1. film of Au(111) on rock salt-structured LiF(110): r2SCAN+rVV10 interface spacing 2.69 Å
2. La$_4$Sb$_3$As (#65): r2SCAN+rVV10 percentage of solar radiation absorbed by an opaque slab 62 %, daylight transmittance of a 10 nm film 42 %, width of the hyperbolic frequency range 0.00 eV, mean imaginary part of the interband dielectric function from 800 to 2500 nm 11
3. AuCu$_3$Zn$_4$ intermetallic (#123), neutral antisite copper on the gold sublattice (Cu$_{Au}$), periodic cell with 32 atoms: DFT-HSE06 density of electronic states g(E) within roughly 0.4 eV on either side of the Fermi level 0.212 states/eV per atom
4. potassium silver lead selenide KAgPbSe$_2$ (#13): DFT-PBEsol hole effective mass m$_h$* harmonically averaged over directions 0.764 mₑ
5. cesium potassium neptunium oxide Cs$_3$K$_2$NpO$_6$ (#12): DFT-r2SCAN E above hull 7 meV per atom, E$_{coh}$ per atom 4.27 eV per atom, density ρ 5.34 g/cm3, formation energy per atom including spin-orbit coupling -2.211 eV per atom
6. LiSrGaN2 (C2/m): DFT-r2SCAN C$_{11}$ 196 GPa, C$_{12}$ 71.5 GPa, C$_{13}$ 56.1 GPa, C$_{22}$ 155 GPa, C$_{23}$ 40.6 GPa, C$_{33}$ 178 GPa
7. Zr$_2$Ta$_3$W intermetallic (#166): DFT-r2SCAN Bader volume averaged over Zr sites 16.0 Å^3, Bader volume averaged over Ta sites 20.8 Å^3, Bader volume averaged over W sites 24.2 Å^3
8. Ba2InGa3 (Fmmm): DFT-r2SCAN 400–700 nm absorption cross section per volume of a sphere in water in the small-particle limit 15 μm²/μm³, 700–1350 nm absorption cross section per volume of a sphere in water in the small-particle limit 5.9 μm²/μm³
9. cobalt sulfide Co$_3$S$_4$ (#12): r2SCAN+rVV10 site magnetic moment (max.) 2.08 μB, saturation magnetization 0.00 T, magnetic energy difference ΔE = E$_{other}$ − E$_{FM}$ (lowest-energy other order) -107.4 meV per magnetic atom
10. MgB2O4 (C2/c), (110) surface, ending in O over B: DFT-r2SCAN onset of empty surface states below the bulk CB edge 1.16 eV, tensile surface stress τ averaged over in-plane directions 0.2 N/m
11. rubidium europium manganese oxide RbEuMnO$_3$ (#63): r2SCAN+U electron density-of-states effective mass 12 mₑ, conduction band effective density of states N$_c$ at room temperature 1e+21 cm⁻³, energy difference from the first conduction band to the next with the same spin 0.00 eV, hole mass 7.2 mₑ, hole density-of-states effective mass 7.8 mₑ, effective DOS N$_v$ (T = 300 K) 5.5e+20 cm⁻³
12. Na$_2$Au$_2$P$_2$S$_6$ (#5): DFT-r2SCAN Au 5d PDOS per atom integrated over occupied states 9.6, VBM-referenced center of mass of the occupied Au 5d partial DOS -2.90 eV, P 3p PDOS per atom integrated over occupied states 2.9, S 3p PDOS per atom integrated over occupied states 4.6, VBM-referenced center of mass of the occupied S 3p partial DOS -2.64 eV
13. ErSiO (#166): DFT-HSE06 (remark: 4f levels left out) calculated VBM–CBM gap 1.22 eV
14. CaY$_2$Zn$_2$ intermetallic (#127): DFT-r2SCAN unscreened Drude ħω_p 2.36 eV, smallest principal value of unscreened ħω_p 1.26 eV, energy of the lowest-lying plasmon 12.16 eV, plasmonic figure of merit −ε′/ε″ at 633 nm 0.67, percentage of solar radiation absorbed by an opaque slab 39 %, daylight transmittance of a 10 nm film 41 %
15. silver arsenide Ag$_4$As (#87): DFT-r2SCAN C$_{11}$ 120 GPa, C$_{12}$ 82.6 GPa, C$_{13}$ 89.5 GPa, C$_{33}$ 114 GPa, C$_{44}$ 29.9 GPa, C$_{66}$ 18.5 GPa
16. Pt$_3$Ni$_5$Ge$_3$Si$_5$ (#8), under 3 GPa: DFT-r2SCAN density of electronic states g(E) within roughly 0.4 eV on either side of the Fermi level 0.294 states/eV per atom
17. NaCl-type CeO: DFT-r2SCAN minimum cerium–oxygen bond distance d$_{min}$ 2.51 Å
18. lanthanum manganese platinum silicide La$_2$MnPt$_4$Si$_3$ (#115): DFT-r2SCAN magnitude of the Mn quadrupole coupling constant 28.6 MHz, highest zero-field quadrupole resonance frequency of the Mn nuclei 8.55 MHz
19. Mn6Ni16As7 (Fm-3m): DFT-r2SCAN EFG tensor eigenvalue V$_{zz}$ for Mn 1.22 ×10²¹ V/m², asymmetry parameter of the electric field gradient at Mn 0.00, magnitude of the Mn quadrupole coupling constant 9.71 MHz, highest zero-field quadrupole resonance frequency of the Mn nuclei 2.91 MHz
20. rubidium vanadium oxide Rb$_3$VO$_4$ (#215): DFT-r2SCAN calculated VBM–CBM gap 2.93 eV
21. Sr$_2$NiZn intermetallic (#160): r2SCAN+rVV10 density ρ 4.04 g/cm3, decomposition energy (negative if stable) 7 meV per atom, E$_{coh}$ per atom 2.75 eV per atom, DOS at the Fermi level 0.62 per eV per atom
22. HoPtSb (F-43m), (310) surface: DFT-r2SCAN surface energy σ 1.36 J/m²
23. Li$_2$Ba$_2$SrCaSi$_2$N$_6$ (#15): an estimate of Ce³⁺'s light (r2SCAN+U ΔSCF and a learned potential's force constants) Ce(III) luminescence Stokes shift (est.) 0.69 eV, estimated FWHM of each of the two Ce³⁺ emission bands at room temperature 339 meV
24. Na$_3$As(0001) (P6$_3$/mmc)/SrZrO$_3$(100) (Pm-3m) stack: r2SCAN+rVV10 work of separation 1.22 J/m², minimum interfacial distance 2.31 Å, interface dipole barrier -0.558 eV